DFT results

| Crystal | Space group | Case | Functional | Remark | Interaction energy of the pair (negative for attraction) [eV] |
|---|---|---|---|---|---|
| monoclinic Mg2Pb4Se5I | P2/m, No. 10 | close pair | vdW-DF | doubtful: the cells may differ in a second way, such as a distortion that only some of them made, so their differences needn't come from the stated change | -0.193 |
| trigonal Nb2Sn4S6Se5Cl | P3m1, No. 156 | far pair | PET-MAD-S 1.6 (machine-learned potential) | doubtful: it includes the strain energy of another functional's geometry | 0.640 |
| monoclinic Ta12MoW5 | Cm, No. 8 | middle pair | r²SCAN+SOC | doubtful: it includes the strain energy of another functional's geometry | -0.004 |
| triclinic Ga7Al7O12F2 | P-1, No. 2 | middle pair | r²SCAN+SOC | doubtful: it includes the strain energy of another functional's geometry | -0.155 |
| triclinic Ga3Al2B10P15 | P1, No. 1 | close pair | DFT (PBEsol) | doubtful: the reference from which the result counts may be unsound | 0.164 |
| cubic Zr8Zn7Cu | Fd-3m, No. 227 | far pair | HSE06 hybrid DFT | doubtful: it includes the strain energy of another functional's geometry | 0.105 |